## triclinic C22H14N4O4 (P-1)
r²SCAN+rVV10 results
energy above hull: 414 meV/atom
cohesive energy: 5.26 eV/atom
density: 1.49 g/cm³

## monoclinic Ti2YCaO6 (Pc)
r²SCAN+U results
theoretical least direct gap: 0.83 eV

## cubic NiPdScZn (F-43m)
DFT-PBEsol results
theoretical band gap: 0.00 eV

## rhombohedral W2TaN3 (R32)
DFT-r2SCAN results
resistivity at 300 K: 30.5 μΩ cm

## cubic TlZnAgPd (F-43m)
DFT-r2SCAN results
bulk modulus: 99 GPa

## triclinic NbRb2Te2S (P-1)
r²SCAN+rVV10 results
quadrupole coupling size (S): 3.87 MHz
highest NQR line (S): 2.21 MHz

## tetragonal ZnWNb2 (P4/mmm)
DFT-r2SCAN results
remark: metallic, and in good metals electrons carry most of the heat
bulk over shear modulus: 2.27
longitudinal sound speed: 5.27 km/s
transverse sound speed: 2.78 km/s
mean sound speed: 3.11 km/s
Debye temperature: 364 K
minimum lattice thermal conductivity: 0.93 W/(m K)

## trigonal Al8ScCa3 (P3m1)
DFT-r2SCAN results
mean Bader charge (Ca): 1.25 e
mean Bader charge (Sc): 1.38 e
mean Bader charge (Al): -0.64 e

## RbBi2 (Fd-3m)
AM05 results
energy of formation: -0.33 eV per atom

## cubic diamond (C), Be–N defect pair (Be_C–N_C)
DFT-HSE06 results
transition level above valence band (+1/0): 0.19 eV
transition level below conduction band (+1/0): 5.12 eV
transition level above valence band (0/-1): 1.26 eV
transition level below conduction band (0/-1): 4.04 eV

## triclinic Mn5(HAsO4)2(AsO4)2·10H2O (P-1)
r²SCAN+U results
energy above hull: 1 meV/atom
density: 3.02 g/cm³
experimental value: density = 3 g/cm³ (geigerite, calculated from X-ray cell)

## tetragonal BiGaPd2Hf2 (I-42d)
DFT-r2SCAN results
electron density of states mass: 0.68 m_e
effective density of conduction states at 300 K: 1.4e+19 per cm³
distance to the next conduction band: 0.63 eV
hole mass: 0.65 m_e
hole density of states mass: 1.8 m_e
effective density of valence states at 300 K: 6.1e+19 per cm³